Computed values

LiCaNiF6 (space group P-31c) | r²SCAN+U | Vzz(F): 9.07 ×10²¹ V/m² | F quadrupolar asymmetry parameter ηQ: 0.29
CuInGa2 (space group Cmcm) | r2SCAN | volume-specific absorption cross-section σ_abs/V of a small sphere in H₂O (400–700 nm): 5.5 μm²/μm³ | volume-specific absorption cross-section σ_abs/V of a small sphere in H₂O (700–1350 nm): 1.3 μm²/μm³
tetragonal TlBCl₄ (space group P-42₁c) | r²SCAN+rVV10 | density-of-states mass of conduction electrons: 2.5 m0 | Nc at 300 K: 1e+20 cm⁻³ | ΔE to next CB: 0.00 eV | mh*: 1.7 m0 | effective hole mass for density of states calculations: 4.9 m0 | valence band effective density of states Nv at 300 K: 2.7e+20 cm⁻³
tetragonal InZnSr₂ (space group P4/mmm) | r2SCAN | mean net atomic charge of Sr from Bader analysis: 1.27 e | mean net atomic charge of Zn from Bader analysis: -1.04 e | mean net atomic charge of In from Bader analysis: -1.49 e
Fe2Ni9Zn (space group P4/mmm) | r2SCAN | Im ε_inter at ħω = 0.5 eV: 33 | Im ε_inter at ħω = 0.75 eV: 35 | Im ε_inter at ħω = 1 eV: 35 | Im ε_inter at ħω = 1.25 eV: 36 | Im ε_inter at ħω = 1.5 eV: 44 | Im ε_inter at ħω = 2 eV: 29
rhombohedral KVS₂O₈ (space group R-3), at a temperature of 300 K | r²SCAN+U | frequency ω at which the normalized cumulative κL reaches 50%: 73 cm⁻¹ | frequency ω at which the normalized cumulative κL reaches 90%: 332 cm⁻¹
Mg2Al2Se3S2 (space group P-3m1) | an optimally tuned hybrid with spin-orbit coupling | calculated VBM–CBM gap: 2.90 eV
Tl6Te3S (space group C2/m), (001) surface | r²SCAN+rVV10 | valence band maximum below the vacuum level: 4.19 eV
monoclinic MgPbSSe (space group C2/m) | r2SCAN | lowest Γ-point phonon frequency excluding acoustic modes (imaginary reported as negative): 30.85 cm⁻¹
GdMg2 (space group Fd-3m), (110) surface, ending in Mg over GdMg and, on the other side, ending in GdMg over Mg | r2SCAN | surface energy averaged over both terminations: 0.99 J m⁻² | tensile surface stress averaged over both faces and all in-plane directions: 0.3 N/m
double perovskite OsPr₂LiO₆ | r2SCAN | abs(ms) on Os (SOC, no 4f moments): 1.31 μ_B
tetragonal NbZr₄C₅ (space group I4/mmm) | r2SCAN | Im ε_inter at ħω = 3 eV: 12 | Im ε_inter at ħω = 5 eV: 10
orthorhombic RuY₂B₆ (space group Pbam) | r2SCAN | ε1 at 633 nm: 14 | optical dielectric constant (imaginary part, 633 nm): 18
rhombohedral ULi₇S₆ (space group R3) | r²SCAN shifted to the HSE06 gap | direct absorption edge (α = 1 μm⁻¹): 3.61 eV | calculated absorption onset energy minus bandgap: 0.64 eV | direct absorption edge (α = 10 μm⁻¹): 3.68 eV | direct absorption coefficient at 589 nm: 0.00 per μm | maximum theoretical PV efficiency for a 0.5-micrometer-thick absorber (direct absorption only): 1.4 %
tetragonal Sn₂MnO₆ (space group P4₂/mnm) | r²SCAN+U | mean net atomic charge of Mn from Bader analysis: 2.08 e | mean net atomic charge of Sn from Bader analysis: 2.62 e | mean net atomic charge of O from Bader analysis: -1.22 e
trigonal NiBiAgF₆ (space group P-31c) | r²SCAN+U | net magnetization: 0.00 Bohr magnetons per atom